When trigonal Hf3S4Te2 (space group P3m1) is calculated with r2SCAN+D3(BJ), the volume of the conventional unit cell (9 atoms) is 224.9 Å³ and the volume per atom is 24.99 Å³.
When monoclinic CoNi3GeSi3 (space group Pm) is calculated with MACE-MPA-0 (machine-learned potential), the unit cell volume is 98.68 Å³ and the number of atoms in the cell is 8.
We ran DFT-r2SCAN on MnPd (space group P21/c) and found that its unit-cell volume is 119.4 Å³ and its number of atoms in the cell is 8.
We ran DFT-r2SCAN on monoclinic LaPd2H3 (space group Cc) and found that its unit cell volume is 317.0 Å³ and its number of atoms in the cell is 24.
When monoclinic GeSi2Te5 (space group P2_1/c) is calculated with r2SCAN+rVV10, the unit cell volume is 1025 Å³ and the number of atoms in the cell is 32.
We ran r2SCAN+D3(BJ) on tetragonal Y4InSe2S (space group I4/mmm) and found that its conventional cell volume is 391.0 Å³ and its number of formula units Z is 2.
When tetragonal LaAgOS (space group P4/nmm) is calculated with MACE-MPA-0 (machine-learned potential), the unit cell volume (Z = 2) is 150.0 Å³ and the volume per atom is 18.75 Å³.
When tetragonal Bi2SOTe (space group I-4m2) is calculated with SevenNet-l3i5 (machine-learned potential), the conventional cell volume is 237.9 Å³ and the number of formula units Z is 2.
When tetragonal NbPdNO (space group P4/nmm) is calculated with DFT-r2SCAN, the unit cell volume is 86.70 Å³, the number of formula units Z is 2 and the volume per atom is 10.84 Å³.
When cubic Ba3SrMg4 (space group Im-3m) is calculated with DFT-r2SCAN, the cell volume is 650.6 Å³ and the number of atoms in the cell is 16.
When cubic Sn5Ge3 (space group P-43m) is calculated with GFN1-xTB (tight binding), the unit cell volume (8 atoms) is 236.8 Å³ and the volume per atom is 29.60 Å³.
When trigonal RaIrPtSe6 (space group P312) is calculated with DFT-r2SCAN, the conventional cell volume (9 atoms) is 268.1 Å³ and the volume per atom is 29.79 Å³.
We ran PET-OMAD-S+D3(BJ) (machine-learned potential) on SrCa2NAs (space group P4/mmm) and found that its cell volume V (5 atoms) is 107.5 Å³.
When zinc-blende AlP (space group F-43m) is calculated with SCAN, the unit-cell volume is 163.7 Å³ and the number of atoms in the cell is 8.
We ran DFT-HSE06 on LiLa2AgO2S2 (space group P-4m2) and found that its volume of the unit cell is 145.5 Å³, its number of formula units Z is 1 and its volume per atom is 18.18 Å³.
When orthorhombic Al3InN4 (space group Amm2) is calculated with r2SCAN+D3(BJ), the unit cell volume is 191.7 Å³, the number of formula units Z is 2 and the volume per atom is 11.98 Å³.
When β-cristobalite-type GeO2 (space group I-42d) is calculated with rev-vdW-DF2, the unit cell volume (12 atoms) is 191.1 Å³.
We ran r2SCAN+rVV10 on triclinic Rb8Ag2PbBi5 (space group P1) and found that its volume of the unit cell (Z = 1) is 653.1 Å³.
We ran DFT-r2SCAN on triclinic Lu5ScIrO12 (space group P1) and found that its volume of the unit cell (19 atoms) is 237.8 Å³.
We ran PET-MAD-S 1.6 (machine-learned potential) on Mg10Al3Sn (space group Cm) and found that its unit cell volume (28 atoms) is 604.8 Å³ and its volume per atom is 21.60 Å³.
When tetragonal SnSi2Ge3 (space group I-4m2) is calculated with PET-OMat-S (machine-learned potential), the volume of the conventional unit cell (Z = 2) is 292.6 Å³.
When PtAg2Au3 (space group P4mm) is calculated with PET-MAD-S 1.6 (machine-learned potential), the conventional cell volume (6 atoms) is 103.4 Å³ and the volume per atom is 17.23 Å³.
We ran DFT-PBEsol on orthorhombic BaSr3Cu8O16 (space group Cmmm) and found that its cell volume V is 793.5 Å³, its number of formula units Z is 2 and its volume per atom is 14.17 Å³.
We ran LAK on B1 RbBr and found that its cell volume V is 323.2 Å³ and its number of atoms in the cell is 8.